CsSbO2 (space group C2/c, monoclinic) was studied in r²SCAN+rVV10, where its cell volume equals 369.3 Å³ and its number of atoms in the cell equals 16.
Within SG4, Pd9AuSn2 (space group P-3m1, trigonal) is found to have a cell volume (12 atoms) of 186.6 Å³ and a volume per atom of 15.55 Å³.
Ga3VO7 (space group R3m) was studied in HSE06 hybrid DFT, where its cell volume (hexagonal axes) equals 394.1 Å³ and its number of formula units Z equals 3.
2H-TaS2 (space group P63/mmc) was studied in r²SCAN+D3(BJ)-ATM, where its cell volume (6 atoms) equals 116.8 Å³.
PdCo2Pt3Ni2 (space group P4mm, tetragonal) was studied in RPBE, where its cell volume (8 atoms) equals 109.9 Å³ and its volume per atom equals 13.74 Å³.
Within GGA-PBE, TiMo (space group Cmmm, orthorhombic) is found to have a cell volume of 63.89 Å³ and a number of formula units Z of 2.
Within r²SCAN+rVV10, Tl4BaSnTe4 (space group R-3m, rhombohedral) is found to have a cell volume (hexagonal axes) of 1100 Å³ and a number of formula units Z of 3.
Within r2SCAN meta-GGA, ZnNbF6 (space group P312, trigonal) is found to have a cell volume of 102.1 Å³, a number of formula units Z of 1 and a volume per atom of 12.77 Å³.
Sc2ZrTi3Mn2P4 (space group Cm, monoclinic) was studied in SevenNet-l3i5 (machine-learned potential), where its cell volume equals 733.9 Å³ and its number of formula units Z equals 4.
Na2LaBiTe3S (space group Pm) was studied in GGA-PBEsol, where its cell volume (Z = 1) equals 245.6 Å³ and its volume per atom equals 30.70 Å³.
CuInO2 (space group P4mm, tetragonal) was studied in PBE+D3(BJ), where its cell volume equals 48.58 Å³ and its number of formula units Z equals 1.
Within HSE06 hybrid DFT, KScO2 (space group R-3m, rhombohedral) is found to have a cell volume (hexagonal axes) of 163.9 Å³ and a number of atoms in the cell of 12.
Within r2SCAN meta-GGA, LiBaN (space group Pnma, orthorhombic) (remark: doubtful: two programs disagree under PBEsol) is found to have a cell volume of 222.1 Å³, a number of formula units Z of 4 and a volume per atom of 18.51 Å³.
Cd3SSe2 (space group Immm, orthorhombic) was studied in BEEF-vdW, where its cell volume equals 279.5 Å³ and its number of atoms in the cell equals 12.
K2PCl5 (space group I4mm, tetragonal) was studied in GGA-PBEsol, where its cell volume (16 atoms) equals 439.5 Å³ and its volume per atom equals 27.47 Å³.
MgScAlO4 (space group R3m, rhombohedral) was studied in GGA-PBE, where its cell volume (hexagonal axes) equals 233.9 Å³ and its number of atoms in the cell equals 21.